{"compound": "BaP3", "space_group": "C2/m", "method": "r2SCAN with spin–orbit coupling", "remark": "The undoped crystal's own electrons and holes change the coefficient by 10 μV/K or more up to 10¹⁸ per cm³ at 600 K and up to 10¹⁹ at 900 K, and the second set's often at heavier doping and lower temperature too. Those values, of which some even have their sign reversed, hang on the gap, and on giving electrons and holes the same relaxation time. r2SCAN usually makes a gap too narrow. HSE06 gives these bands a gap of 1.16 eV", "undoped conductivity over relaxation time (best conducting, 600 K) [×10¹⁸ per Ω m s]": 0.0085, "undoped conductivity over relaxation time (best conducting, 900 K) [×10¹⁸ per Ω m s]": 0.19, "undoped conductivity over relaxation time (second, 600 K) [×10¹⁸ per Ω m s]": 0.0040, "undoped conductivity over relaxation time (second, 900 K) [×10¹⁸ per Ω m s]": 0.093, "undoped conductivity over relaxation time (third, 600 K) [×10¹⁸ per Ω m s]": 0.0021, "undoped conductivity over relaxation time (third, 900 K) [×10¹⁸ per Ω m s]": 0.051}
{"compound": "La4PdO7", "space_group": "C2/m", "method": "r2SCAN with spin–orbit coupling", "remark": "The undoped crystal's own electrons and holes change the coefficient by 10 μV/K or more up to 10¹⁸ per cm³ at 600 K and up to 10²⁰ at 900 K, and the second set's often at heavier doping and lower temperature too. Those values, of which some even have their sign reversed, hang on the gap, and on giving electrons and holes the same relaxation time. r2SCAN usually makes a gap too narrow. HSE06 gives these bands a gap of 2.17 eV", "undoped conductivity over relaxation time (best conducting, 600 K) [×10¹⁸ per Ω m s]": 0.056, "undoped conductivity over relaxation time (best conducting, 900 K) [×10¹⁸ per Ω m s]": 0.88, "undoped conductivity over relaxation time (second, 600 K) [×10¹⁸ per Ω m s]": 0.0057, "undoped conductivity over relaxation time (second, 900 K) [×10¹⁸ per Ω m s]": 0.072, "undoped conductivity over relaxation time (third, 600 K) [×10¹⁸ per Ω m s]": 0.00067, "undoped conductivity over relaxation time (third, 900 K) [×10¹⁸ per Ω m s]": 0.0080}
{"compound": "Ba5SrTe6", "space_group": "C2/m", "method": "r2SCAN with spin–orbit coupling", "undoped conductivity over relaxation time (best conducting, 900 K) [×10¹⁸ per Ω m s]": 0.00023, "undoped conductivity over relaxation time (second, 900 K) [×10¹⁸ per Ω m s]": 0.00023, "undoped conductivity over relaxation time (third, 900 K) [×10¹⁸ per Ω m s]": 0.00022}
{"compound": "Ag2ZnSiO4", "space_group": "I-4", "method": "r2SCAN with spin–orbit coupling", "remark": "The undoped crystal's own electrons and holes change the coefficient by 10 μV/K or more up to 10¹⁸ per cm³ at 600 K and up to 10¹⁹ at 900 K, and the second set's often at heavier doping and lower temperature too. Those values, of which some even have their sign reversed, hang on the gap, and on giving electrons and holes the same relaxation time. r2SCAN usually makes a gap too narrow. HSE06 gives these bands a gap of 2.06 eV", "undoped conductivity over relaxation time (a, 600 K) [×10¹⁸ per Ω m s]": 0.0041, "undoped conductivity over relaxation time (a, 900 K) [×10¹⁸ per Ω m s]": 0.11, "undoped conductivity over relaxation time (c, 600 K) [×10¹⁸ per Ω m s]": 0.0035, "undoped conductivity over relaxation time (c, 900 K) [×10¹⁸ per Ω m s]": 0.097}
{"compound": "Sr2MgBi2", "space_group": "Cmc2_1", "method": "HSE06 with spin–orbit coupling", "undoped conductivity over relaxation time (300 K) [×10¹⁸ per Ω m s]": 8.2e-05, "undoped conductivity over relaxation time (600 K) [×10¹⁸ per Ω m s]": 0.022, "undoped conductivity over relaxation time (900 K) [×10¹⁸ per Ω m s]": 0.20}
{"compound": "ordered BaAgAs0.5P0.5", "space_group": "P-6m2", "method": "r2SCAN with spin–orbit coupling", "remark": "The undoped crystal's own electrons and holes change the coefficient by 10 μV/K or more up to 10¹⁸ per cm³ at 600 K and up to 10¹⁹ at 900 K, and the second set's often at heavier doping and lower temperature too. Those values hang on the gap, and on giving electrons and holes the same relaxation time. r2SCAN usually makes a gap too narrow. HSE06 gives these bands a gap of 0.74 eV", "undoped conductivity over relaxation time (a, 300 K) [×10¹⁸ per Ω m s]": 0.00051, "undoped conductivity over relaxation time (a, 600 K) [×10¹⁸ per Ω m s]": 0.14, "undoped conductivity over relaxation time (a, 900 K) [×10¹⁸ per Ω m s]": 1.2, "undoped conductivity over relaxation time (c, 300 K) [×10¹⁸ per Ω m s]": 0.00012, "undoped conductivity over relaxation time (c, 600 K) [×10¹⁸ per Ω m s]": 0.026, "undoped conductivity over relaxation time (c, 900 K) [×10¹⁸ per Ω m s]": 0.18}
{"compound": "CaZnAs", "space_group": "C2/m", "method": "HSE06 with spin–orbit coupling", "undoped conductivity over relaxation time (best conducting, 600 K) [×10¹⁸ per Ω m s]": 0.0048, "undoped conductivity over relaxation time (best conducting, 900 K) [×10¹⁸ per Ω m s]": 0.10, "undoped conductivity over relaxation time (second, 600 K) [×10¹⁸ per Ω m s]": 0.0040, "undoped conductivity over relaxation time (second, 900 K) [×10¹⁸ per Ω m s]": 0.083, "undoped conductivity over relaxation time (third, 600 K) [×10¹⁸ per Ω m s]": 0.0016, "undoped conductivity over relaxation time (third, 900 K) [×10¹⁸ per Ω m s]": 0.039}
{"compound": "KCdSb", "space_group": "P4/nmm", "method": "HSE06 with spin–orbit coupling", "undoped conductivity over relaxation time (300 K) [×10¹⁸ per Ω m s]": 0.16, "undoped conductivity over relaxation time (600 K) [×10¹⁸ per Ω m s]": 1.5, "undoped conductivity over relaxation time (900 K) [×10¹⁸ per Ω m s]": 3.9}
{"compound": "Hf2Pt2AlSb", "space_group": "I-42d", "method": "r2SCAN with spin–orbit coupling", "remark": "The undoped crystal's own electrons and holes change the coefficient by 10 μV/K or more up to 10¹⁸ per cm³ at 900 K, and the second set's often at heavier doping and lower temperature too. Those values hang on the gap, and on giving electrons and holes the same relaxation time. HSE06 gives these bands a gap of 1.24 eV", "undoped conductivity over relaxation time (a, 600 K) [×10¹⁸ per Ω m s]": 0.00035, "undoped conductivity over relaxation time (a, 900 K) [×10¹⁸ per Ω m s]": 0.019, "undoped conductivity over relaxation time (c, 600 K) [×10¹⁸ per Ω m s]": 0.00030, "undoped conductivity over relaxation time (c, 900 K) [×10¹⁸ per Ω m s]": 0.015}
{"compound": "Cu2SnTe3", "space_group": "Imm2", "method": "r2SCAN with spin–orbit coupling", "remark": "The undoped crystal's own electrons and holes change the coefficient by 10 μV/K or more up to 10²⁰ per cm³ at 300 K, up to 10²⁰ at 600 K and up to 10²¹ at 900 K, and the second set's often at heavier doping and lower temperature too. Those values, of which some even have their sign reversed, hang on the overlap, and on giving electrons and holes the same relaxation time. r2SCAN can close a real gap. HSE06 gives these bands no gap", "undoped conductivity over relaxation time (300 K) [×10¹⁸ per Ω m s]": 18, "undoped conductivity over relaxation time (600 K) [×10¹⁸ per Ω m s]": 20, "undoped conductivity over relaxation time (900 K) [×10¹⁸ per Ω m s]": 24}
{"compound": "PtGeS", "space_group": "Pca2_1", "method": "r2SCAN with spin–orbit coupling", "remark": "The undoped crystal's own electrons and holes change the coefficient by 10 μV/K or more up to 10¹⁸ per cm³ at 900 K, and the second set's often at heavier doping and lower temperature too. Those values hang on the gap, and on giving electrons and holes the same relaxation time. r2SCAN usually makes a gap too narrow. HSE06 gives these bands a gap of 1.39 eV", "undoped conductivity over relaxation time (a, 600 K) [×10¹⁸ per Ω m s]": 0.00035, "undoped conductivity over relaxation time (a, 900 K) [×10¹⁸ per Ω m s]": 0.021, "undoped conductivity over relaxation time (b, 600 K) [×10¹⁸ per Ω m s]": 0.00033, "undoped conductivity over relaxation time (b, 900 K) [×10¹⁸ per Ω m s]": 0.020, "undoped conductivity over relaxation time (c, 600 K) [×10¹⁸ per Ω m s]": 0.00039, "undoped conductivity over relaxation time (c, 900 K) [×10¹⁸ per Ω m s]": 0.024}
{"compound": "Cu3VTeS3", "space_group": "R3m", "method": "r2SCAN with spin–orbit coupling", "remark": "The undoped crystal's own electrons and holes change the coefficient by 10 μV/K or more up to 10¹⁸ per cm³ at 900 K, and the second set's often at heavier doping and lower temperature too. Those values hang on the gap, and on giving electrons and holes the same relaxation time. r2SCAN usually makes a gap too narrow. HSE06 gives these bands a gap of 1.56 eV", "undoped conductivity over relaxation time (600 K) [×10¹⁸ per Ω m s]": 0.0018, "undoped conductivity over relaxation time (900 K) [×10¹⁸ per Ω m s]": 0.059}
{"compound": "alpha-FeP4", "space_group": "P21/c", "method": "r2SCAN with spin–orbit coupling", "remark": "The undoped crystal's own electrons and holes change the coefficient by 10 μV/K or more up to 10¹⁸ per cm³ at 900 K, and the second set's often at heavier doping and lower temperature too. Those values hang on the gap, and on giving electrons and holes the same relaxation time. r2SCAN usually makes a gap too narrow", "undoped conductivity over relaxation time (third, 600 K) [×10¹⁸ per Ω m s]": 5e-05, "undoped conductivity over relaxation time (third, 900 K) [×10¹⁸ per Ω m s]": 0.0047}
{"compound": "ordered Ba1.5Sr0.5Ge", "space_group": "Ibam", "method": "HSE06 with spin–orbit coupling", "undoped conductivity over relaxation time (c, 300 K) [×10¹⁸ per Ω m s]": 0.013, "undoped conductivity over relaxation time (c, 600 K) [×10¹⁸ per Ω m s]": 0.36, "undoped conductivity over relaxation time (c, 900 K) [×10¹⁸ per Ω m s]": 1.4}
{"compound": "LiBaAs", "space_group": "P-6m2", "method": "HSE06 with spin–orbit coupling", "undoped conductivity over relaxation time (600 K) [×10¹⁸ per Ω m s]": 3.6e-05, "undoped conductivity over relaxation time (900 K) [×10¹⁸ per Ω m s]": 0.0035}
{"compound": "Rb2U2O7", "space_group": "P2_1/c", "method": "r2SCAN with spin–orbit coupling", "undoped conductivity over relaxation time (900 K) [×10¹⁸ per Ω m s]": 0.00042}
{"compound": "Ag4HgGe2S7", "space_group": "Cc", "method": "r2SCAN with spin–orbit coupling", "remark": "The undoped crystal's own electrons and holes change the coefficient by 10 μV/K or more up to 10¹⁹ per cm³ at 900 K, and the second set's often at heavier doping and lower temperature too. Those values, of which some even have their sign reversed, hang on the gap, and on giving electrons and holes the same relaxation time. r2SCAN usually makes a gap too narrow. HSE06 gives these bands a gap of 1.62 eV", "undoped conductivity over relaxation time (600 K) [×10¹⁸ per Ω m s]": 0.00092, "undoped conductivity over relaxation time (900 K) [×10¹⁸ per Ω m s]": 0.032}
{"compound": "BiInS2", "space_group": "C2/c", "method": "r2SCAN with spin–orbit coupling", "remark": "The undoped crystal's own electrons and holes change the coefficient by 10 μV/K or more up to 10²¹ per cm³ at 300 K, up to 10²¹ at 600 K and up to 10²¹ at 900 K, and the second set's often at heavier doping and lower temperature too. Those values, of which some even have their sign reversed, hang on the overlap, and on giving electrons and holes the same relaxation time. r2SCAN can close a real gap. HSE06 gives these bands no gap", "undoped conductivity over relaxation time (third, 300 K) [×10¹⁸ per Ω m s]": 6.0, "undoped conductivity over relaxation time (third, 600 K) [×10¹⁸ per Ω m s]": 6.2, "undoped conductivity over relaxation time (third, 900 K) [×10¹⁸ per Ω m s]": 6.7}
{"compound": "Ba3Al2P4", "space_group": "C2/c", "method": "HSE06 with spin–orbit coupling", "undoped conductivity over relaxation time (best conducting, 900 K) [×10¹⁸ per Ω m s]": 0.00025, "undoped conductivity over relaxation time (second, 900 K) [×10¹⁸ per Ω m s]": 0.00011, "undoped conductivity over relaxation time (third, 900 K) [×10¹⁸ per Ω m s]": 8.9e-05}
{"compound": "CdZnTeSe", "space_group": "Cc", "method": "HSE06 with spin–orbit coupling", "undoped conductivity over relaxation time (900 K) [×10¹⁸ per Ω m s]": 0.00018}
{"compound": "GaSbS3", "space_group": "Pnma", "method": "r2SCAN with spin–orbit coupling", "undoped conductivity over relaxation time (900 K) [×10¹⁸ per Ω m s]": 0.00039}
{"compound": "Ga7Te10", "space_group": "R32", "method": "r2SCAN with spin–orbit coupling", "remark": "The undoped crystal's own electrons and holes change the coefficient by 10 μV/K or more up to 10¹⁹ per cm³ at 900 K, and the second set's often at heavier doping and lower temperature too. Those values hang on the gap, and on giving electrons and holes the same relaxation time. r2SCAN usually makes a gap too narrow. In the DFT code and without spin-orbit coupling, HSE06 gives these bands a gap of 1.58 eV", "undoped conductivity over relaxation time (600 K) [×10¹⁸ per Ω m s]": 0.00032, "undoped conductivity over relaxation time (900 K) [×10¹⁸ per Ω m s]": 0.014}
{"compound": "IrGa2", "space_group": "Cmcm", "method": "HSE06 with spin–orbit coupling", "undoped conductivity over relaxation time (a, 300 K) [×10¹⁸ per Ω m s]": 1000, "undoped conductivity over relaxation time (a, 600 K) [×10¹⁸ per Ω m s]": 1000, "undoped conductivity over relaxation time (a, 900 K) [×10¹⁸ per Ω m s]": 1000, "undoped conductivity over relaxation time (b, 300 K) [×10¹⁸ per Ω m s]": 110, "undoped conductivity over relaxation time (b, 600 K) [×10¹⁸ per Ω m s]": 110, "undoped conductivity over relaxation time (b, 900 K) [×10¹⁸ per Ω m s]": 100}
{"compound": "BiInSe2", "space_group": "C2/m", "method": "HSE06 with spin–orbit coupling", "undoped conductivity over relaxation time (300 K) [×10¹⁸ per Ω m s]": 19, "undoped conductivity over relaxation time (600 K) [×10¹⁸ per Ω m s]": 20, "undoped conductivity over relaxation time (900 K) [×10¹⁸ per Ω m s]": 22}
{"compound": "Ca4PNSe", "space_group": "Cmcm", "method": "r2SCAN with spin–orbit coupling", "undoped conductivity over relaxation time (600 K) [×10¹⁸ per Ω m s]": 5.9e-05, "undoped conductivity over relaxation time (900 K) [×10¹⁸ per Ω m s]": 0.0046}
{"compound": "LiCuO", "space_group": "I4/mmm", "method": "r2SCAN with spin–orbit coupling", "remark": "The undoped crystal's own electrons and holes change the coefficient by 10 μV/K or more up to 10¹⁸ per cm³ at 900 K, and the second set's often at heavier doping and lower temperature too. Those values hang on the gap, and on giving electrons and holes the same relaxation time. r2SCAN usually makes a gap too narrow. HSE06 gives these bands a gap of 2.29 eV", "undoped conductivity over relaxation time (a, 900 K) [×10¹⁸ per Ω m s]": 0.0011, "undoped conductivity over relaxation time (c, 900 K) [×10¹⁸ per Ω m s]": 0.0013}
{"compound": "cubic Cu3N", "method": "HSE06 with spin–orbit coupling", "undoped conductivity over relaxation time (600 K) [×10¹⁸ per Ω m s]": 0.0040, "undoped conductivity over relaxation time (900 K) [×10¹⁸ per Ω m s]": 0.10}
{"compound": "AgPdO2", "space_group": "P2/m", "method": "r2SCAN with spin–orbit coupling", "remark": "The undoped crystal's own electrons and holes change the coefficient by 10 μV/K or more up to 10¹⁸ per cm³ at 300 K, up to 10²⁰ at 600 K and up to 10²¹ at 900 K, and the second set's often at heavier doping and lower temperature too. Those values, of which some even have their sign reversed, hang on the gap, and on giving electrons and holes the same relaxation time. r2SCAN usually makes a gap too narrow. HSE06 gives these bands a gap of 1.23 eV", "undoped conductivity over relaxation time (third, 300 K) [×10¹⁸ per Ω m s]": 0.012, "undoped conductivity over relaxation time (third, 600 K) [×10¹⁸ per Ω m s]": 0.42, "undoped conductivity over relaxation time (third, 900 K) [×10¹⁸ per Ω m s]": 1.7}
{"compound": "As2TeSe2", "space_group": "R3m", "method": "HSE06 with spin–orbit coupling", "undoped conductivity over relaxation time (600 K) [×10¹⁸ per Ω m s]": 0.0097, "undoped conductivity over relaxation time (900 K) [×10¹⁸ per Ω m s]": 0.19}